Calculated properties

C12H20O5 [C2] was studied in r2SCAN+rVV10, where its shortest H–O bond length equals 0.98 Å, its shortest C–H bond length equals 1.09 Å and its shortest C–O bond length equals 1.21 Å. Within DFT (r2SCAN), B2 Bi1 Li1 O6 [R-3] is found to have a shortest B–O bond length of 1.38 Å, a shortest Bi–O bond length of 2.12 Å and a shortest Li–O bond length of 2.17 Å. Al2 Sb4 Sr3 [C2/c] was studied in r2SCAN+rVV10, where its shortest Al–Sb bond length equals 2.66 Å and its shortest Sr–Sb bond length equals 3.25 Å. Ba3 In1 Rh1 [Pm] was studied in DFT (r2SCAN), where its shortest Rh–In bond length equals 2.72 Å and its shortest Ba–Rh bond length equals 2.78 Å. LiPaAt6 [C2] was studied in r2SCAN+rVV10, where its shortest Li–At bond length equals 2.91 Å and its shortest Pa–At bond length equals 3.01 Å. In1 Mn2 Sc6 [Immm] was studied in DFT (r2SCAN), where its minimum Mn–Mn interatomic distance equals 2.42 Å, its shortest Sc–Mn bond length equals 2.67 Å and its shortest Sc–In bond length equals 3.00 Å. Within DFT (r2SCAN), K3 N2 Na3 O8 [Pbcn] is found to have a shortest N–O bond length of 1.38 Å, a shortest Na–O bond length of 2.30 Å and a shortest K–O bond length of 2.59 Å. Within DFT (r2SCAN), S8 Ti4 V1 [C2/m] is found to have a shortest Ti–S bond length of 2.39 Å and a shortest V–S bond length of 2.45 Å. Zr6CrSi2 [P-62m] was studied in DFT (r2SCAN), where its shortest Zr–Cr bond length equals 2.67 Å and its shortest Zr–Si bond length equals 2.82 Å. Ag2 Br2 Cs1 I1 [P2_1/m] was studied in r2SCAN+rVV10, where its shortest Ag–Br bond length equals 2.68 Å, its shortest Ag–I bond length equals 2.88 Å and its shortest Cs–Br bond length equals 3.61 Å. Within DFT (r2SCAN), Cr4 Se8 Sn1 [F-43m] is found to have a shortest Cr–Se bond length of 2.48 Å and a shortest Sn–Se bond length of 2.57 Å. Eu2 Ge4 K4 O16 U1 [P-1] was studied in DFT (r2SCAN), where its shortest Ge–O bond length equals 1.73 Å, its shortest U–O bond length equals 1.87 Å, its shortest Eu–O bond length equals 2.25 Å and its shortest K–O bond length equals 2.74 Å. Within DFT (r2SCAN), Cu2 Pd2 Zn3 [C2/m] is found to have a shortest Cu–Zn bond length of 2.52 Å and a shortest Pd–Zn bond length of 2.57 Å. Within DFT (r2SCAN), Rb2Zn(SeO4)2·6H2O [P21/c] is found to have a shortest H–O bond length of 0.98 Å, a shortest Se–O bond length of 1.64 Å, a shortest Zn–O bond length of 2.03 Å and a shortest Rb–O bond length of 2.89 Å. Within DFT (r2SCAN), La2In3Ga [Pmm2] is found to have a shortest In–Ga bond length of 2.61 Å, a minimum In–In interatomic distance of 2.73 Å, a shortest La–In bond length of 3.41 Å and a shortest La–Ga bond length of 3.44 Å. Within DFT (r2SCAN), Pt6GaAl [P4/mmm] is found to have a shortest Pt–Al bond length of 2.74 Å, a minimum Pt–Pt interatomic distance of 2.74 Å and a shortest Pt–Ga bond length of 2.76 Å. Within r2SCAN+rVV10, Mn1 P2 Rb1 Se7 [P1] is found to have a shortest P–Se bond length of 2.17 Å, a shortest Mn–Se bond length of 2.52 Å and a shortest Rb–Se bond length of 3.50 Å. Within DFT (r2SCAN), Cl2 O8 Pr2 Ti3 [Pbcn] is found to have a shortest Ti–O bond length of 1.78 Å, a shortest Pr–O bond length of 2.35 Å and a shortest Pr–Cl bond length of 2.84 Å. C20H6F10N2 [P-1] was studied in r2SCAN+rVV10, where its shortest C–H bond length equals 1.08 Å, its shortest C–N bond length equals 1.28 Å, its shortest C–F bond length equals 1.33 Å and its minimum C–C interatomic distance equals 1.38 Å. Al1 Si1 Zr2 [Amm2] was studied in DFT (r2SCAN), where its shortest Al–Si bond length equals 2.50 Å, its shortest Zr–Al bond length equals 2.80 Å and its shortest Zr–Si bond length equals 2.80 Å. Ba1 Cs2 Pb4 [Cmcm] was studied in DFT (r2SCAN), where its minimum Pb–Pb interatomic distance equals 3.15 Å, its shortest Ba–Pb bond length equals 3.80 Å and its shortest Cs–Pb bond length equals 3.97 Å. Ba2 Cu3 F12 Rh1 [R-3m] was studied in DFT (r2SCAN), where its shortest Cu–F bond length equals 1.92 Å, its shortest Rh–F bond length equals 1.97 Å and its shortest Ba–F bond length equals 2.74 Å. Cu1 Zn2 Zr2 [C2/m] was studied in DFT (r2SCAN), where its shortest Cu–Zn bond length equals 2.42 Å and its shortest Zr–Zn bond length equals 2.75 Å. Within r2SCAN+U, Hg2Co2O2(SO4)2·H2O [Pbcm] is found to have a shortest H–O bond length of 0.99 Å, a shortest S–O bond length of 1.47 Å, a shortest Hg–O bond length of 2.03 Å and a shortest Co–O bond length of 2.05 Å.